formula & space group & theory & result \\
\hline
cubic CsHgCl3 & - & r2SCAN+rVV10 & D(E_F) with spin-orbit interaction 0.04 per eV per atom \\
monoclinic SnTaSe4 & C2/m, #12 & r2SCAN+rVV10 & D(E_F) with spin-orbit interaction 0.43 per eV per atom \\
Cu2Au6Al & P42/mnm & r2SCAN & D(E_F) with spin-orbit interaction 0.29 per eV per atom \\
tetragonal Y2RuPt3Al4 & P-4m2, #115 & r2SCAN & D(E_F) with spin-orbit interaction 0.46 per eV per atom; cohesive energy with SOC 5.49 eV per atom \\
tetragonal ScTi2PtN & I4/mcm, #140 & r2SCAN & D(E_F) with spin-orbit interaction 0.29 per eV per atom; cohesive energy with SOC 6.09 eV per atom \\
trigonal Ba9Sn3N2 & P-3m1, #164 & r2SCAN & D(E_F) with spin-orbit interaction 0.19 per eV per atom \\
Ag2Au & Cm & r2SCAN & D(E_F) with spin-orbit interaction 0.26 per eV per atom \\
monoclinic Sc3Pt7Si4 & C2/m, #12 & r2SCAN & D(E_F) with spin-orbit interaction 0.40 per eV per atom; cohesive energy with SOC 5.86 eV per atom \\
monoclinic Au4Sn2Bi3 & C2/m, #12 & r2SCAN+rVV10 & D(E_F) with spin-orbit interaction 0.42 per eV per atom \\
ThOs2B2 & Fddd & r2SCAN & D(E_F) with spin-orbit interaction 0.28 per eV per atom \\
Y2MgAu2 & P4/mbm & r2SCAN & D(E_F) with spin-orbit interaction 0.79 per eV per atom \\
YPtZn2 & Cmcm & r2SCAN & D(E_F) with spin-orbit interaction 0.53 per eV per atom; cohesive energy with SOC 3.82 eV per atom \\
LaPt2In2 & I4/mmm & r2SCAN & D(E_F) with spin-orbit interaction 0.66 per eV per atom \\
Hf6CN & P-31c & r2SCAN & D(E_F) with spin-orbit interaction 0.68 per eV per atom; cohesive energy with SOC 6.83 eV per atom \\
tetragonal Pd4AuHgAs & P4/mmm, #123 & r2SCAN & D(E_F) with spin-orbit interaction 0.20 per eV per atom \\
monoclinic Sc3Re2Si4 & C2/c, #15 & r2SCAN & D(E_F) with spin-orbit interaction 0.41 per eV per atom \\
orthorhombic CoMnTe & Cmcm, #63 & r2SCAN+rVV10 & D(E_F) with spin-orbit interaction 0.61 per eV per atom \\
Mg3WPd12 & P4/mmm & r2SCAN & D(E_F) with spin-orbit interaction 0.66 per eV per atom \\
CsRb2OsCl8 & P2/m & r2SCAN+rVV10 & D(E_F) with spin-orbit interaction 0.65 per eV per atom \\
tetragonal Hf3Rh2C2 & I4/mmm, #139 & r2SCAN & D(E_F) with spin-orbit interaction 0.19 per eV per atom; cohesive energy with SOC 7.23 eV per atom \\
tetragonal Ba2Pt4CuSb3 & P-4m2, #115 & r2SCAN & D(E_F) with spin-orbit interaction 0.43 per eV per atom \\
monoclinic ordered RuTe0.5Se1.5 & Pm, #6 & r2SCAN+rVV10 & D(E_F) with spin-orbit interaction 0.11 per eV per atom \\
orthorhombic BaPtGe2 & Cmcm, #63 & r2SCAN & D(E_F) with spin-orbit interaction 0.35 per eV per atom \\
tetragonal Ba5Au4Zn & P4/mmm, #123 & r2SCAN & D(E_F) with spin-orbit interaction 0.81 per eV per atom \\